Simulation summary

Interstitial hydrogen in Na$_2$Sb$_4$O$_7$ (#15) (Δμ at the growth limit of lowest defect ΔH$_f$) was studied in r²SCAN with HSE06 band edges (remark: further charges may be stable), where its defect formation energy with E$_F$ halfway between the VBM and CBM equals 1.05 eV.
Within DFT (r2SCAN), CaPd4Ga8 (I4/mmm) is found to have a reflectance (λ = 450 nm) of 61 %, a reflectance (λ = 550 nm) of 61 %, a reflectance (λ = 633 nm) of 62 % and a reflectance (λ = 650 nm) of 61 %.
Mn2NiSi (I-4m2) was studied in DFT (r2SCAN), where its mean imaginary dielectric constant ε₂ due to interband transitions at wavelengths of 800 to 2500 nm equals 30.
Ta$_2$Ga$_3$ (#12) was studied in DFT (r2SCAN), where its ⟨q$_{Bader}$⟩(Ta) equals 0.55 e and its ⟨q$_{Bader}$⟩(Ga) equals -0.36 e.
Within HSE06 + spin-orbit coupling, Ba2Ca2Sb2O (I4/mmm) is found to have a Seebeck coefficient S of the undoped material at 600 K of -42 uV/K and a Seebeck coefficient S of the undoped material at 900 K of -48 uV/K.
CaYZnIn (#99) was studied in DFT (r2SCAN), where its formation energy per atom equals -0.47 eV per atom.
CaNi2GeSi (I4mm) was studied in DFT (r2SCAN), where its formation energy per atom equals -0.61 eV per atom.
Within r²SCAN shifted to the HSE06 gap, Cs$_2$LiAgF$_4$ (#82) is found to have a long-wavelength index of refraction of 1.56, a high-frequency dielectric constant of 2.45, an index of refraction n for 589 nm light of 1.58, a double refraction at long wavelengths of 0.012, a double refraction for 589 nm light of 0.013 and a ν$_d$ of 63.
Within r²SCANh, ordered Sn$_{0.75}$Ge$_{0.25}$S (#146) is found to have a formation energy per atom of -0.41 eV per atom.
Within r²SCAN+rVV10, defect chalcopyrite CdAl$_2$Te$_4$ is found to have a Cd c-axis RMS displacement at 298 K of 0.141 Å, a square root of the mean-square displacement (MSD) of Cd along an axis normal to c at 298 K of 0.132 Å, an Al c-axis RMS displacement at 298 K of 0.112 Å, a square root of the mean-square displacement (MSD) of Al along an axis normal to c at 298 K of 0.118 Å, a Te c-axis RMS displacement at 298 K of 0.115 Å and a square root of the mean-square displacement (MSD) of Te along an axis normal to c at 298 K of 0.116 Å.
CrCu$_3$Au$_{12}$ (#123) was studied in DFT (r2SCAN), where its local magnetic moment on Cr equals 3.87 μB.
Within DFT (r2SCAN), Mg3Ru2PtSn3 (P-62m) is found to have a worst-axis ρ$_{0λ}$ of 21.0 ×10⁻¹⁶ Ω m².
Within DFT (r2SCAN), BaPd$_2$SnSb (#129) is found to have a Sn 5p PDOS per atom integrated over occupied states of 2.9, an occupied Sn 5p band center relative to the Fermi level of -2.59 eV, a Sb 5s PDOS per atom integrated over occupied states of 1.7, an occupied Sb 5s band center relative to the Fermi level of -9.43 eV, a Sb 5p PDOS per atom integrated over occupied states of 3.7 and an occupied Sb 5p band center relative to the Fermi level of -3.13 eV.
Within PBEsol + spin-orbit coupling, Sc4Ir7Si6 (Im-3m) is found to have a TCR at room temperature of 0.38 % per K, a 77 K resistivity of 8.1 μΩ-cm, a ρ$_{wire}$ (8 nm, 300 K, best of three axes) of 82 μΩ-cm, a current-weighted electron mean free path at room temperature of 4.1 nm, a Drude momentum relaxation time at room temperature of 13 fs and an electronic thermal conductivity LσT at room temperature (Wiedemann–Franz) of 12 W/(m·K).
Within DFT (r2SCAN), La$_4$Ni$_2$InGe$_4$ (#12) is found to have a bulk modulus B$_0$ of 78 GPa.
Within DFT (r2SCAN), Sc$_3$Au$_2$Zn (#123) is found to have a Sc 3d PDOS per atom integrated over occupied states of 2.0, an occupied Sc 3d band center relative to the Fermi level of -2.14 eV, an Au 5d PDOS per atom integrated over occupied states of 9.6, an occupied Au 5d band center relative to the Fermi level of -5.24 eV, a Zn 3d PDOS per atom integrated over occupied states of 9.9 and an occupied Zn 3d band center relative to the Fermi level of -7.31 eV.
Within HSE12s+SOC, ordered HgTe$_{0.5}$Se$_{0.5}$ (#31) (remark: doubtful: it includes the strain energy of another functional's geometry) is found to have a HgSe–HgTe mixing energy (Pnma endmembers as reference) of 11.10 meV per atom.
Within r²SCAN+rVV10, hexagonal La(0001) on top of CsCl-type TlCl(110) is found to have a minimum interfacial distance of 2.80 Å.
Within DFT (r2SCAN), NdFe4Al8 (I4/mmm) is found to have a ⟨q$_{Bader}$⟩(Nd) of 1.30 e, a ⟨q$_{Bader}$⟩(Fe) of -1.65 e and a ⟨q$_{Bader}$⟩(Al) of 0.66 e.
Rb4BeAs2 (R-3m) was studied in r²SCAN+rVV10, where its EFG tensor eigenvalue V$_{zz}$ for Be equals -1.15 ×10²¹ V/m², its asymmetry parameter of the electric field gradient at Be equals 0.00, its unsigned quadrupole coupling constant (QCC) of Be equals 1.48 MHz, its frequency of the uppermost Be NQR line equals 0.738 MHz, its EFG tensor eigenvalue V$_{zz}$ for As equals -4.01 ×10²¹ V/m² and its asymmetry parameter of the electric field gradient at As equals 0.00.
Mn4Ta2O9 (P-3c1) was studied in r²SCAN+U shifted to the HSE06 gap, where its long-wavelength index of refraction equals 2.07, its high-frequency dielectric constant equals 4.29, its index of refraction n for 589 nm light equals 2.13, its double refraction at long wavelengths equals 0.080, its double refraction for 589 nm light equals 0.089 and its ν$_d$ equals 28.
Within MACE-MPA-0 (machine-learned potential), CsK$_2$LiCl$_4$ (#65) (remark: doubtful: the cell and its end members may not have kept one structure) is found to have a CsK$_3$Cl$_4$–CsLi$_3$Cl$_4$ mixing energy (Cmmm endmembers as reference) of -0.192 meV per atom.
Within DFT (PBEsol), InAl5As3P3 (P3m1) is found to have a formation energy per atom of -0.43 eV per atom.
Within r²SCAN+SOC, ordered Hf$_{0.5}$Ti$_{2.5}$C$_2$ (#156) is found to have a formation energy per atom of -0.85 eV per atom.
A (101) slab of CaZnF$_4$ (#88) (terminated by F over Ca) was studied in DFT (r2SCAN), where its calculated band gap energy at the crystal face equals 5.85 eV.
Within DFT (r2SCAN), Pd and V on each other's sites in Ti4VPd (C2/m) (charge: 0) is found to have an energy cost of swapping two nearby atoms of 0.33 eV.
Within r²SCAN with HSE06 band edges, an oxygen self-interstitial in triclinic SmBO$_3$ (remark: further charges may be stable; 4f levels left out) is found to have a (0/-) acceptor level above the valence band of 2.00 eV, a (0/-) acceptor level below the conduction band of 4.97 eV, a (-/2-) double acceptor level above the valence band of 2.38 eV and a (-/2-) double acceptor level below the conduction band of 4.58 eV.
Within DFT (r2SCAN), Hf$_3$NbN (#221) is found to have an EFG tensor eigenvalue V$_{zz}$ for Hf of -25.0 ×10²¹ V/m², an asymmetry parameter of the electric field gradient at Hf of 0.00, an unsigned quadrupole coupling constant (QCC) of Hf of 2037 MHz, a frequency of the uppermost Hf NQR line of 436 MHz, an EFG tensor eigenvalue V$_{zz}$ for Nb of 0.00 ×10²¹ V/m² and an EFG tensor eigenvalue V$_{zz}$ for N of 0.00 ×10²¹ V/m².
ordered Cs$_{0.75}$Rb$_{1.25}$S (#6) was studied in DFT-LDA, where its calculated band gap E$_g$ equals 1.68 eV.
Zr2V3Ir (R-3m) was studied in DFT (PBEsol), where its bulk modulus B$_0$ equals 192 GPa.
Within r²SCAN+rVV10, rock-salt KH(100) on top of orthorhombic Ta$_3$N$_5$(001) is found to have a work of separation W$_{sep}$ of 1.43 J/m^2, a minimum interfacial distance of 1.84 Å and a dipole potential step across the interface of -2.17 eV.
Within HSE06 + spin-orbit coupling, holes in BaCeO$_3$ (#74) is found to have a thermopower S with 1e+18 carriers/cm³ at room temperature of 545 uV/K, a thermopower S with 1e+19 carriers/cm³ at room temperature of 350 uV/K, a thermopower S with 1e+20 carriers/cm³ at room temperature of 184 uV/K and a thermopower S with 1e+21 carriers/cm³ at room temperature of 92 uV/K.